Calculated properties

formula  space group  functional  remark  result
Na4Cu6ZnP16  I-43m  PBEsol  -  unit cell volume 907.7 Å³; number of atoms in the cell 54
Zr2Pd3Hg  P4mm  r²SCAN  -  cell volume (6 atoms) 108.5 Å³; volume per atom 18.08 Å³
NaAlGe  P4/nmm  PBE+D3  -  unit-cell volume (Z = 2) 123.4 Å³
KInSb  C2/m  PET-OMAD-S (machine-learned potential)  -  unit cell volume 424.3 Å³; number of formula units Z 4
Al3GaTe4  I422  LDA  -  volume of the unit cell 423.3 Å³; number of formula units Z 2; volume per atom 26.45 Å³
GaY3N4  P-43m  PBE  -  cell volume (8 atoms) 133.0 Å³
Ba2CrWO6  I4/mmm  r2SCAN+U+rVV10  -  unit-cell volume 256.6 Å³; number of atoms in the cell 20; volume per atom 12.83 Å³
PtNiSi2  Pmn21  MACE-MPA-0 (machine-learned potential)  -  cell volume (Z = 2) 110.4 Å³; volume per atom 13.80 Å³
SnPt2WS8  Cm  rVV10  -  cell volume 501.3 Å³; number of formula units Z 2
Rh4Te  P4/nmm  PBE  -  volume of the conventional unit cell 160.9 Å³; number of formula units Z 2
CrVO4  Imma  r2SCAN+U  -  volume of the conventional unit cell 242.9 Å³; number of formula units Z 4; volume per atom 10.12 Å³
Sc2Ag3  I4/mmm  PBEsol  -  unit cell volume 185.9 Å³; number of atoms in the cell 10
SrCaScReO6  F-43m  MACE-MPA-0 (machine-learned potential)  -  cell volume V (Z = 4) 522.2 Å³
InMo4O6  P4/mbm  r2SCAN+U  -  conventional cell volume (22 atoms) 290.0 Å³; volume per atom 13.18 Å³
Ti3Ru2In3  P-62m  PBEsol  -  volume of the unit cell (Z = 1) 137.6 Å³
Na3Bi  Fm-3m  PET-OMat-S (machine-learned potential)  -  unit cell volume (Z = 4) 458.8 Å³; volume per atom 28.67 Å³
Ti2SnN  R-3m  MS-PBEl  -  unit-cell volume (hexagonal axes, 12 atoms) 176.7 Å³
GeSi5  Imm2  r²SCAN  -  cell volume V 246.0 Å³; number of formula units Z 2
Y2Pt5Si2  P4/mmm  rev-vdW-DF2  -  cell volume (Z = 1) 154.4 Å³
CdTa(BF4)F6  P21/c  r²SCAN  -  volume of the conventional unit cell 683.8 Å³; number of formula units Z 4
Ta2CrWN4  Pm  PBEsol  -  conventional cell volume (8 atoms) 79.82 Å³
LiMgP  R-3m  PBEsol  -  unit cell volume (hexagonal axes) 322.7 Å³; number of formula units Z 6
Ca5SiO4(PO4)2  P212121  r²SCAN  -  unit cell volume 1044 Å³; number of formula units Z 4
Sr3P2  P-3m1  PBEsol  -  volume of the conventional unit cell 147.2 Å³; number of atoms in the cell 5
La2Ga6Al  Amm2  r²SCAN  -  cell volume 414.4 Å³; number of formula units Z 2
β-Mg2P2O7  -  PBEsol  -  unit-cell volume (Z = 2) 234.9 Å³; volume per atom 10.68 Å³
Ni2SnSb  R-3m  HSE06  doubtful: it relaxed to a cell whose proportions differ from the given one's by over 8%  conventional cell volume (hexagonal axes) 207.5 Å³; number of formula units Z 3; volume per atom 17.29 Å³
SnGe  P-6m2  PBEsol  -  unit cell volume 113.9 Å³; number of formula units Z 2
SnTe2  P-3m1  r²SCAN  -  volume of the unit cell (3 atoms) 103.0 Å³
CaLaAl2Si2  P-3m1  TM  -  unit-cell volume 131.3 Å³; number of formula units Z 1; volume per atom 21.88 Å³
MoInO4  Cmmm  LDA  -  volume of the unit cell 140.9 Å³; number of formula units Z 2
MgAuAgIn  F-43m  PBEsol  -  cell volume V (16 atoms) 292.0 Å³